| Formula | Space group | System | Theory | Remark | Result | experimental value |
|---|---|---|---|---|---|---|
| chalcopyrite ZnGeSb2 | I-42d | at 300 K | r2SCAN+rVV10 | - | lattice thermal conductivity along the a axis within a single 100 nm grain 6.6 W m-1 K-1; κL along b in a single 100 nm grain 6.6 W m-1 K-1; lattice thermal conductivity along the c axis within a single 100 nm grain 5.8 W m-1 K-1 | - |
| trigonal AgF6NiSc | P-31c | - | r2SCAN+U | - | E_above_hull 53 meV atom⁻¹; mass per unit volume 4.24 g cm⁻³ | - |
| Pt3Pd5 | I-4m2 | - | PET-OMat-S (machine-learned potential) | - | formation energy per atom -0.04 eV per atom | - |
| monoclinic Al14Mg3O24 | Cm | vacant oxygen site (Va(O)), Wyck. 2a, frac. coords. 0.27 0 0.63 | r2SCAN with HSE06 band edges | further charges may be stable | ZPL (e⁻ capture at q = +2) 3.54 eV; relaxation energy for electron capture in charge state +2 1.57 eV; avg. phonon energy (e⁻ capture at q = +2) 61 meV; Huang–Rhys factor S (lower bound, electron capture, q = +2) 25.6; classical electron capture barrier for charge state +2 0.62 eV; luminescence band maximum for radiative capture of an electron by the defect with charge +2 1.97 eV | - |
| LaInGeS4 | P21 | electrons | HSE06+SOC | - | Seebeck coefficient at 300 K and a carrier concentration of 1e+18 cm⁻³ -546 uV/K; Seebeck coefficient at 300 K and a carrier concentration of 1e+19 cm⁻³ -352 uV/K; Seebeck coefficient at 300 K and a carrier concentration of 1e+20 cm⁻³ -178 uV/K; Seebeck coefficient at 300 K and a carrier concentration of 1e+21 cm⁻³ -39 uV/K | - |
| tetragonal MgSSe4Zn4 | I-4m2 | - | PET-OMAD-S+D3(BJ) (machine-learned potential) | without LO-TO splitting | ω_max(Γ) 354 cm-1 | - |
| orthorhombic HfN4Zr2 | Cmcm | electrons as charge carriers | r2SCAN+SOC | The undoped crystal's own electrons and holes change the coefficient by 10 μV/K or more up to 10¹⁸ per cm³ at 300 K, up to 10¹⁹ at 600 K and up to 10²⁰ at 900 K, and the second set's often at heavier doping and lower temperature too. Those values hang on the gap, and on giving electrons and holes the same relaxation time. r2SCAN usually makes a gap too narrow. HSE06 gives these bands a gap of 0.71 eV | Seebeck coefficient at 300 K and a carrier concentration of 1e+18 cm⁻³ -424 uV/K; Seebeck coefficient at 300 K and a carrier concentration of 1e+19 cm⁻³ -244 uV/K; Seebeck coefficient at 300 K and a carrier concentration of 1e+20 cm⁻³ -93 uV/K; Seebeck coefficient at 300 K and a carrier concentration of 1e+21 cm⁻³ -25 uV/K | - |
| NdVO4 | I41/amd | - | r2SCAN | - | modulus of rigidity 42.8 GPa; elastic modulus 115 GPa; Poisson's coefficient ν 0.35; mass per unit volume 4.93 g cm⁻³; B 125 GPa; AU 4.7 | - |
| C14H12BrNO | P-1 | - | r2SCAN+rVV10 | - | C 2p orbital occupancy per atom 2.8; centroid of the occupied C 2p PDOS (E_VBM = 0) -5.52 eV; H 1s orbital occupancy per atom 0.7; centroid of the occupied H 1s PDOS (E_VBM = 0) -6.54 eV; O 2p orbital occupancy per atom 4.6; centroid of the occupied O 2p PDOS (E_VBM = 0) -4.37 eV | - |
| NbP(001) deposited on InSb(100) | - | - | r2SCAN+rVV10 | - | shortest distance across the interface 2.88 Å | - |
| tetragonal CCo2MgRu | P4/mmm | (001) biaxial strain, ε = -1.5% | PBEsol | - | lattice parameter a 3.718 Å; c-axis lattice parameter 3.997 Å; mass per unit volume 7.670 g cm⁻³; mean nearest-neighbour distance 2.041 Å; minimum first-shell distance around Ru 1.998 Å; first-shell Ru bond distance (max.) 1.998 Å | - |
| tetragonal MgRhSn | P4/nmm | - | r2SCAN | - | mean atomic volume 19.5 Å³ per atom | - |
| MgGeP2(001)/CdGeAs2(100) heterojunction | - | - | r2SCAN+rVV10 with dielectric-dependent hybrid r2SCAN band edges | not checked against measurements | barrier height for holes going from MgGeP2 to CdGeAs2 -0.77 eV; barrier height for electrons going from CdGeAs2 to MgGeP2 1.04 eV | - |
| tetragonal GeHfN2O | I4mm | - | HLE17 | - | calculated bandgap energy 0.25 eV | - |
| monoclinic AuHgK2 | P2_1/m | - | r2SCAN | - | modulus of rigidity 7 GPa; elastic modulus 19 GPa | - |
| monoclinic Cu3NiY4 | Pm | - | r2SCAN | - | elastic modulus c46 1.5 GPa | - |
| tetragonal Au4Ni3 | I4/mmm | uniaxial strain ε = -1.2% along [100] | PBEsol+DMFT | - | largest screened d-shell local moment in the paramagnetic phase 0.377 Bohr magnetons; max. d-shell μ_inst 1.022 Bohr magnetons; quasiparticle mass enhancement factor m*/mb 2.445 | - |
| Ba2MgO2Cl2 | I4/mmm | - | r2SCAN | - | electron DOS mass mde 0.53 m_e; electron effective density of states (Nc) at 300 K 9.7e+18 cm⁻³; splitting between the lowest and second-lowest conduction bands 0.66 eV; valence-band hole effective mass 2.5 m_e; m*_DOS,h 4.1 m_e; Nv at 300 K 2.1e+20 cm⁻³ | - |
| trigonal zirconium monochloride | P-3m1 | - | r2SCAN+rVV10 | - | real part of the relative permittivity at 633 nm 8.0; imaginary relative permittivity (2nk) at 633 nm 14 | - |
| HfTi5In6 | Immm | - | r2SCAN | - | Hf 5d orbital occupancy per atom 3.2; occupied Hf 5d band centre relative to EF -1.97 eV; Ti 3d orbital occupancy per atom 2.9; occupied Ti 3d band centre relative to EF -1.47 eV; In 5s orbital occupancy per atom 1.1; occupied In 5s band centre relative to EF -6.42 eV | - |
| InAl2SnS6 | C2/c | - | r2SCAN | - | formation energy per atom -0.87 eV per atom | - |
| monoclinic HfNbSe4 | C2/m | - | r2SCAN+rVV10 | - | ρλ along the worst axis 175 ×10⁻¹⁶ Ω m² | - |
| double perovskite MgO6Sm2Ti | - | - | r2SCAN+U | - | static dielectric constant 22.7 | static permittivity 25 (ceramic, at 10 GHz) |
| monoclinic GaS2SeY4 | P2/m | - | r2SCAN | - | elastic modulus c44 67.3 GPa; elastic modulus c55 64.6 GPa; elastic modulus c66 51.9 GPa; elastic modulus c15 -16.6 GPa; elastic modulus c25 25.5 GPa; elastic modulus c35 3.9 GPa | - |
| monoclinic Sc2Te | C2/m | (100) slab, 7.5 Å thick film | HSE06 | doubtful: it includes the strain energy of another functional's geometry | specific surface energy 0.61 J m⁻² | - |
| Fm-3m SrF2(110) on I-42d CuGaSe2(110) | - | - | r2SCAN+rVV10 | - | ideal work of separation 0.65 J m⁻²; shortest distance across the interface 1.90 Å; interfacial dipole -2.14 eV | - |
| tetragonal AuIr4Nb5 | P4/mmm | - | r2SCAN | - | reflectivity at 450 nm 57 %; reflectivity at 550 nm 57 %; reflectivity at 633 nm 52 %; reflectivity at 650 nm 51 % | - |
| hexagonal CsI3V | P6_3/mmc | - | r2SCAN+U+rVV10 | - | average on-site force constant of Cs 15 N/m; average on-site force constant of V 100 N/m; average on-site force constant of I 54 N/m | - |
| rhombohedral Pb5SSe3Te | R3m | - | PBEsol | doubtful: the gap is so narrow that the bands may be inverted | electron effective mass 0.11 m_e | - |
| Cu6Zn3Ga2 | C2/m | - | r2SCAN | - | ħω_p (intraband, unscreened) 6.07 eV; lowest principal unscreened plasma frequency 5.45 eV; lowest plasmon excitation energy 13.65 eV; −ε′/ε″ (633 nm) 0.70; αs (opaque sample) 27 %; luminous transmittance of a 10 nm thick film 23 % | - |
| triclinic AuRhY3 | P-1 | - | r2SCAN | - | ωp 2.59 eV; root-mean-square Fermi velocity 3.09 ×10⁵ m/s; product of electrical resistivity ρ and carrier mean free path λ 24.3 ×10⁻¹⁶ Ω m²; minimum plasma frequency 2.24 eV; max. plasma freq. 2.90 eV; product of bulk resistivity and mean free path (ρ0λ) along the optimal axis 20.1 ×10⁻¹⁶ Ω m² | - |
| TaNbPd4 | Cmmm | - | r2SCAN+SOC | doubtful: it includes the strain energy of another functional's geometry | formation energy per atom -0.42 eV per atom | - |